{"compound": "Rb₂HfS₄", "space_group": "Pbca", "method": "r2SCAN+rVV10", "atomisation energy per atom including spin-orbit effects [eV atom⁻¹]": 4.41}
{"compound": "CaPtH₆", "space_group": "R3̄m", "method": "r2SCAN meta-GGA", "atomisation energy per atom including spin-orbit effects [eV atom⁻¹]": 3.12}
{"compound": "C₃₀H₂F₂₀O₄Pt", "space_group": "P1̄", "method": "r2SCAN+rVV10", "atomisation energy per atom including spin-orbit effects [eV atom⁻¹]": 5.47}
{"compound": "TaVIr2Si2", "space_group": "Pm", "method": "r2SCAN meta-GGA", "atomisation energy per atom including spin-orbit effects [eV atom⁻¹]": 6.48}
{"compound": "K2IrH7", "space_group": "C2/c", "method": "r2SCAN meta-GGA", "atomisation energy per atom including spin-orbit effects [eV atom⁻¹]": 2.81}
{"compound": "HfIrZnAl", "space_group": "F4̄3m", "method": "r2SCAN meta-GGA", "atomisation energy per atom including spin-orbit effects [eV atom⁻¹]": 5.08}
{"compound": "La₄NiIr", "space_group": "C2/m", "method": "r2SCAN meta-GGA", "atomisation energy per atom including spin-orbit effects [eV atom⁻¹]": 4.80}
{"compound": "C₁₂H₁₆Cl₄N₂O₆Pt", "space_group": "P1̄", "method": "r2SCAN+rVV10", "atomisation energy per atom including spin-orbit effects [eV atom⁻¹]": 4.60}
{"compound": "Hf₂ON₂", "space_group": "P1", "method": "r2SCAN meta-GGA", "atomisation energy per atom including spin-orbit effects [eV atom⁻¹]": 7.35}
{"compound": "KNaHfO₃", "space_group": "C2/c", "method": "r2SCAN meta-GGA", "atomisation energy per atom including spin-orbit effects [eV atom⁻¹]": 5.49}
{"compound": "LuTaO₄ (lutetium tantalate)", "space_group": "I4₁/a", "method": "r2SCAN meta-GGA", "atomisation energy per atom including spin-orbit effects [eV atom⁻¹]": 7.35}